Simulation summary

Within HSE06, Sn5Si3 in Pm is found to have a unit cell volume of 231.4 Å³, a number of atoms in the cell of 8 and a volume per atom of 28.92 Å³. Within PBE+D3(BJ), α-magnesium dichloride in R3̄m is found to have a unit cell volume (hexagonal axes) of 199.1 Å³, a number of atoms in the cell of 9 and a volume per atom of 22.12 Å³. copper indium sulfide in P3m1 was studied in r²SCAN, where its unit cell volume (4 atoms) equals 77.32 Å³ and its volume per atom equals 19.33 Å³. Within r2SCAN+D3(BJ), K₄Ga₄SSe₇ in P3m1 is found to have a unit cell volume (16 atoms) of 470.5 Å³ and a volume per atom of 29.40 Å³. Within MACE-MPA-0 (machine-learned potential), Pt₉LiAg₂ in P3̄m1 is found to have a unit cell volume (Z = 1) of 185.4 Å³. K₂(N₃)Br in R3̄m was studied in HSE06, where its unit cell volume (hexagonal axes) equals 479.7 Å³ and its number of atoms in the cell equals 18. Within r2SCAN+U, barium manganite in P6₃cm is found to have a unit cell volume (30 atoms) of 413.7 Å³. YMo2Mn in P4/nmm was studied in r²SCAN, where its unit cell volume (Z = 20) equals 1486 Å³ and its volume per atom equals 18.58 Å³. Within PBEsol, Sr₂Pd₃Au₃Ga₂ in C2/m is found to have a unit cell volume of 400.3 Å³ and a number of formula units Z of 2. Within r²SCAN, Zr₂CuAl₄ in Cmcm is found to have a unit cell volume of 478.5 Å³ and a number of atoms in the cell of 28. Y₃ScAl₂N₆ in Pmmm was studied in r²SCAN, where its unit cell volume (12 atoms) equals 149.0 Å³ and its volume per atom equals 12.42 Å³. Within r²SCAN, Heusler TiCo₂Al is found to have a unit cell volume (16 atoms) of 195.0 Å³. NiGe3S2Te2 in R-3m was studied in r²SCAN, where its unit cell volume (hexagonal axes, Z = 3) equals 491.7 Å³. Within MACE-MPA-0 (machine-learned potential), FeMnCo₂Ni₈ in P3̄1m is found to have a unit cell volume of 134.3 Å³ and a number of atoms in the cell of 12. Within r2SCAN+rVV10, CmPS in Pnma is found to have a unit cell volume (12 atoms) of 244.7 Å³ and a volume per atom of 20.39 Å³. Within r2SCAN+D3(BJ), silyl bromide in Cmc2₁ is found to have a unit cell volume (Z = 4) of 344.4 Å³. Pd₇Au₂ in P3̄1m was studied in EAM (force field), where its unit cell volume (Z = 1) equals 137.0 Å³ and its volume per atom equals 15.22 Å³. Hf₃PdH₂ in Pmmm was studied in r²SCAN, where its unit cell volume (Z = 1) equals 85.44 Å³. Within r²SCAN, Na₂Cr₂NpS₆ in C2/m is found to have a unit cell volume (Z = 2) of 463.8 Å³. KRbHfCl₆ in F4̄3m was studied in PBE, where its unit cell volume equals 1107 Å³ and its number of atoms in the cell equals 36. gadolinium cuprate in I4/mmm was studied in r2SCAN+U, where its unit cell volume (Z = 2) equals 179.1 Å³. Within HSE06, Y2Ni3AlGe4 in P-4m2 is found to have a unit cell volume (Z = 1) of 162.6 Å³. α-cadmium indium selenide was studied in PBEsol, where its unit cell volume (Z = 1) equals 197.9 Å³. Within PBEsol, HfTa₃Si₄ in Pm is found to have a unit cell volume (8 atoms) of 123.2 Å³.